DFT results

formula  symmetry  system  experiment  theory  result
intermetallic BaLaFe₇  R3̄m, No. 166  -  -  r²SCAN  max. atomic moment 2.88 μB; volume magnetization μ_0M 1.29 T; unsigned degree of spin polarisation at E_F 60 %; lowest energy among non-FM spin configurations, referenced to FM 43 meV per magnetic atom
Ba7Se2Cl10  C2/m  -  -  GGA-PBE  calculated density 3.53 g/cm^3; energy above the lowest-energy combination of other phases 47 meV atom⁻¹; cohesive energy E_c 4.19 eV/atom
AcAgSi (actinium silver silicide)  I4₁md, No. 109  -  -  r²SCAN  calculated density 7.82 g/cm^3; cohesive energy E_c 4.23 eV/atom; N(E_F) 0.625 per eV per atom
K₂Pd₃As (potassium palladium arsenide)  R3̄m, No. 166  -  -  r²SCAN  calculated density 6.64 g/cm^3; cohesive energy E_c 3.15 eV/atom; N(E_F) 0.23 per eV per atom
Ni4BeAs  Pmc21  -  -  r²SCAN  calculated density 8.36 g/cm^3; energy above the lowest-energy combination of other phases 44 meV atom⁻¹; cohesive energy E_c 4.45 eV/atom; N(E_F) 0.31 per eV per atom
TiZrN₂ (titanium zirconium nitride)  P6̄m2, No. 187  -  -  WC  volume 10.6 Å³/atom
CaSnN2  R-3m  -  -  PET-OMat-S (machine-learned potential)  wavenumber of the lowest-lying optical phonon at the Brillouin zone centre (negative if imaginary) 53.68 cm⁻¹
AuAlTe₂ (gold aluminum telluride)  Ibam, No. 72  -  -  r²SCAN+rVV10  volume 29.3 Å³/atom
Ag  R-3m  -1.5% uniaxial strain along [1-100]  -  PET-OMAD-S (machine-learned potential)  ΔE vs. the undeformed cell 1.608 meV atom⁻¹; uniaxial tensile stress (negative in compression) -2.020 GPa
Cs4BS2I3  P4/mmm  no spin  -  r²SCAN  calculated density 3.73 g/cm^3; cohesive energy E_c 3.31 eV/atom
In2Se3  P21/m  -  In2Se3 (orthorhombic): density 5.67 g/cm³; In2Se3 (phase not stated): cohesive energy 3.05 eV per atom (heats of formation)  r²SCAN  calculated density 5.34 g/cm^3; energy above the lowest-energy combination of other phases 14 meV atom⁻¹; cohesive energy E_c 3.15 eV/atom
Cr2(CN2)3  R-3c  -  -  PBEsol+U  high-frequency dielectric constant ε_∞ 7.31; wavenumber of the lowest optical phonon at the Γ point 77 cm⁻¹; ω_max(Γ) with LO–TO splitting 2164 cm⁻¹; lowest IR-active phonon frequency 192 cm⁻¹; static birefringence 2.08
Ba2MgBiSb  Cmc21  -  -  HSE  formation energy per atom -1.06 eV/atom
FeCo2Ir  Fm-3m  -  -  r²SCAN  max. atomic moment 3.13 μB; volume magnetization μ_0M 1.90 T; unsigned degree of spin polarisation at E_F 67 %; lowest energy among non-FM spin configurations, referenced to FM 262 meV per magnetic atom
cristobalite-type BPO4  I-4  +1% biaxial strain in the (001) plane  -  HSE06@PBE  calculated energy band gap 9.52 eV
intermetallic CoRuBe₂  Fm3̄m, No. 225  -  -  r²SCAN  calculated density 7.50 g/cm^3; cohesive energy E_c 4.83 eV/atom; N(E_F) 0.69 per eV per atom
sinoite (Si₂N₂O)  -  (010) surface, 11.1 Å slab  -  PBE0@PBE  calculated E_g^dir 5.362 eV
β′-MoO₃  -  -  MoO3 (Pnma): band gap 2.9 eV  DD-r²SCANH with spin-orbit coupling  calculated energy band gap 3.22 eV
t-VLaO₄  -  temperature: 600  -  Boltzmann equation in PET-MAD (on a structure that the potential relaxed and DFT didn't)  average lattice thermal conductivity at 600 K from the Boltzmann transport equation with a machine-learned potential 3.30 W/(m·K); phonon thermal conductivity in the direction of highest conductivity at 600 K from Boltzmann transport calculations with an ML potential 4.50 W/(m·K); min. principal κ_L (600 K, BTE, MLIP) 2.70 W/(m·K); ratio of κ_L along the most conductive direction to that along the least conductive at 600 K (Boltzmann transport, ML interatomic potential) 1.63; κ_L,avg (600 K, isotopically pure, BTE, MLIP) 3.30 W/(m·K); mean relative phonon linewidth at 600 K (BTE, machine-learning potential) 5.2 %
Cs₃Au₃Sb₂ (cesium gold antimonide)  Cmme, No. 67  -  -  HSE  calculated smallest direct gap 1.60 eV
NaYMgSe₃ (sodium yttrium magnesium selenide)  R3m, No. 160  -  -  r²SCAN+rVV10  formation energy per atom -1.79 eV/atom
BiCdO2Cl  P4mm  -  -  r²SCAN+rVV10  calculated density 6.45 g/cm^3; cohesive energy E_c 3.55 eV/atom
SrSnTe₂ (strontium tin telluride)  P4/mmm, No. 123  -  -  GGA-PBEsol  calculated density 5.649 g/cm^3; mean nearest-neighbour distance 3.230 Å; average distance from Sn to its 6 nearest neighbors 3.237 Å; average distance from Sr to its 6 nearest neighbors 3.237 Å
Cs₂Cu₂SnO₄ (cesium copper tin oxide)  C2, No. 5  -  -  r²SCAN  net magnetization 0.00 μB/atom
CsFeC₂O₆  R3̄, No. 148  -  -  r²SCANh  max. atomic moment 4.06 μB; volume magnetization μ_0M 0.00 T; lowest energy among non-FM spin configurations, referenced to FM -20 meV per magnetic atom
Nb₃InH (niobium indium hydride)  Ama2, No. 40  -  -  r²SCAN  calculated density 8.43 g/cm^3; energy above the lowest-energy combination of other phases 20 meV atom⁻¹; cohesive energy E_c 4.96 eV/atom; N(E_F) 1.01 per eV per atom
AuIn2  Fm-3m  +0.8% biaxial strain in the (001) plane  -  GGA-PBEsol  mean density of states in a window of roughly ±0.2 eV centred on E_F 0.345 states/eV per atom; mean Fermi speed 11.49 10⁵ m/s; intraband plasma frequency ω_p (isotropic average) 7.343 eV; in-plane Drude plasma frequency 7.380 eV; c-axis Drude plasma frequency 7.269 eV; ρ × λ (directional average) 11.22 10⁻¹⁶ Ω m²
Zn₂BPN₄  I4̄, No. 82  -  -  r²SCAN+rVV10  calculated density 5.33 g/cm^3; energy above the lowest-energy combination of other phases 77 meV atom⁻¹; cohesive energy E_c 4.78 eV/atom
ZrTi₃Si₈ (zirconium titanium silicide)  Pmm2, No. 25  -  -  r²SCAN  bulk modulus K 135 GPa
Ca₂SbI  R3̄m, No. 166  gap: own, wavelength: 589, thickness: 500  -  r²SCAN+rVV10  calculated absorption onset offset E_onset − E_g 0.45 eV; calculated Kane energy parameter of the lowest vertical band-to-band transition 1.08 eV; polarization-dependent absorption edge shift 0.20 eV; α at λ = 589 nm 8.15 per μm; photovoltaic efficiency limit for an absorber thickness of 500 nm 18.2 %; refractive index at 589 nm 3.19
WSiC2  P3m1  -  -  r²SCAN  wavenumber of the lowest-lying optical phonon at the Brillouin zone centre (negative if imaginary) 158.8 cm⁻¹
GeBrF  Pnma, No. 62  -  -  r²SCAN+rVV10  ω_max(Γ) without LO-TO splitting 357 cm⁻¹